Simulation summary

Ac2CuIrO8 (P-1)
functional: r2SCAN
magnitude of the Ir spin magnetic moment with spin-orbit coupling: 0.56 μ_B

CuMn4PaS8 (R3m)
functional: r2SCAN
magnitude of the Mn spin magnetic moment with spin-orbit coupling: 3.99 μ_B
total spin moment (SOC included): 8.00 μB per formula unit

RbCeCdTe3 (Cmcm)
functional: r²SCAN+rVV10
magnitude of the Ce spin magnetic moment with spin-orbit coupling: 1.04 μ_B

K2RhTe3O12 (R-3m)
functional: r2SCAN
magnitude of the Rh spin magnetic moment with spin-orbit coupling: 0.50 μ_B

Ba3CaOs2O9 (P-3m1)
functional: r2SCAN
magnitude of the Os spin magnetic moment with spin-orbit coupling: 1.11 μ_B

NiAgAu2 (P4/mmm)
functional: r2SCAN
magnitude of the Ni spin magnetic moment with spin-orbit coupling: 0.51 μ_B

Pu2H2Br3Cl (P3m1)
functional: r²SCAN+rVV10
magnitude of the Pu spin magnetic moment with spin-orbit coupling: 4.13 μ_B

Rb3NpCl7 (Cm)
functional: r²SCAN+rVV10
magnitude of the Np spin magnetic moment with spin-orbit coupling: 2.73 μ_B
total spin moment (SOC included): 2.87 μB per formula unit

CuPtF6 (Cc)
functional: r²SCAN+U
magnitude of the Cu spin magnetic moment with spin-orbit coupling: 0.81 μ_B
total spin moment (SOC included): 0.99 μB per formula unit

Mn3Rh4Sn (I4/mmm)
functional: r2SCAN
magnitude of the Mn spin magnetic moment with spin-orbit coupling: 3.92 μ_B
magnitude of the Rh spin magnetic moment with spin-orbit coupling: 0.47 μ_B
total spin moment (SOC included): 13.58 μB per formula unit

Ba2HfRuO6 (Fm-3m)
functional: r2SCAN
magnitude of the Ru spin magnetic moment with spin-orbit coupling: 1.13 μ_B
total spin moment (SOC included): 1.99 μB per formula unit

TlInVBr6 (P-31c)
functional: r²SCAN+U+rVV10
magnitude of the V spin magnetic moment with spin-orbit coupling: 2.55 μ_B